{"compound": "BaSbAsO6", "space_group": "P312", "system": "at 600 K", "method": "r2SCAN meta-GGA", "lattice thermal conductivity κ_L [W/(m K)]": 4.0, "lattice thermal conductivity without isotope scattering [W/(m K)]": 4.0, "κ_L at 100 nm grain size [W/(m K)]": 3.2, "thermal diffusivity due to phonons [mm²/s]": 1.5, "volumetric heat capacity at constant volume [MJ/(m³ K)]": 2.58, "heat-capacity-weighted anharmonic phonon linewidth as a percentage of frequency": 2.4}
{"compound": "LaSiTe₃", "space_group": "P2₁/c, #14", "method": "r2SCAN+rVV10 and r2SCAN", "electron–LO-phonon coupling constant α_e": 1.14, "electron polaron binding energy [meV]": 20, "electron effective mass including polaronic renormalisation [m_e]": 1.0, "Frohlich coupling strength for holes": 1.18, "E_bind of the hole polaron [meV]": 21, "polaron mass for holes [m_e]": 0.99}
{"compound": "Ca₂TiO₄", "space_group": "I4/mmm, #139", "method": "r2SCAN meta-GGA", "conduction-band density-of-states effective mass [m_e]": 1.9, "conduction band effective density of states N_c at 300 K [cm^-3]": 6.5e+19, "energy separation to the next conduction band [eV]": 0.77, "hole effective mass [m_e]": 1.5, "hole DOS mass m_dh [m_e]": 3.1, "hole effective density of states (Nv) at 300 K [cm^-3]": 1.4e+20}
{"compound": "BaLaCuSe2S", "space_group": "Cmcm", "method": "r2SCAN + SOC", "thermoelectric power of the undoped crystal parallel to the a axis at 900 K [μV/K]": -514, "intrinsic b-axis thermopower at 900 K [μV/K]": -406, "undoped c-axis Seebeck coefficient at 900 K [μV/K]": -568}
{"compound": "Zr₃Cu₄Si₂(213̄1) slab", "space_group": "P6̄2m, #189", "method": "r2SCAN meta-GGA", "specific surface energy [J/m²]": 2.08}
{"compound": "Ti₇Zn₃", "space_group": "C2/m, #12", "method": "r2SCAN meta-GGA", "B_0 [GPa]": 104}
{"compound": "Nb₃V₈Au", "space_group": "P3m1, #156", "method": "r2SCAN meta-GGA", "average Nb Bader charge [e]": 0.51, "average V Bader charge [e]": 0.01, "average Au Bader charge [e]": -1.57}
{"compound": "Sr₂CoPd₃Ge₄", "space_group": "P4̄m2, #115", "method": "GGA-PBEsol", "V/N [Å^3/atom]": 18.7}
{"compound": "SiGe(110) (F4̄3m) covered by ZnV₂O₆(001) (C2/m)", "method": "r2SCAN+rVV10 with HSE06 band edges", "ΔE_v (ZnV₂O₆ relative to SiGe) [eV]": -2.86, "ΔE_c (ZnV₂O₆ relative to SiGe) [eV]": -0.283}
{"compound": "ScNbGe", "space_group": "P4/nmm, #129", "method": "r2SCAN meta-GGA", "density [g/cm^3]": 6.13, "energy relative to the most stable decomposition products [meV atom⁻¹]": -28, "cohesive energy [eV/atom]": 5.50, "DOS at E_F [per eV per atom]": 0.45}
{"compound": "TlHg2Br5", "space_group": "Cmcm", "method": "r2SCAN+rVV10", "computed minimum direct band gap [eV]": 2.54, "computed electronic band gap E_g with SOC included [eV]": 2.22}
{"compound": "Mg5Au", "space_group": "Cmcm", "method": "r2SCAN meta-GGA", "interband imaginary permittivity ε″ at 0.5 eV": 117, "interband imaginary permittivity ε″ at 0.75 eV": 70, "interband imaginary permittivity ε″ at 1 eV": 54, "interband imaginary permittivity ε″ at 1.25 eV": 45, "interband imaginary permittivity ε″ at 1.5 eV": 25, "interband imaginary permittivity ε″ at 2 eV": 12}
{"compound": "BaCu₆Ge₂S₈", "space_group": "Pbcm, #57", "system": "Ge-on-Cu antisite (Ge_Cu), site 8e at 0.44 0.59 0.55, in the growth that favours it most", "method": "r2SCAN with HSE06 band edges", "formation energy with the Fermi level at midgap [eV]": 1.30}
{"compound": "Rh2Sb", "space_group": "Pnma", "method": "r2SCAN meta-GGA", "net magnetization [μB/atom]": 0.00}
{"compound": "Na₂UPu₂Se₆", "space_group": "C2/m, #12", "method": "HSE06 hybrid DFT", "computed band gap [eV]": 1.81}
{"compound": "Pb2Cd2S3Se", "space_group": "R3m", "method": "GGA-PBEsol", "electron band mass [m_e]": 0.22}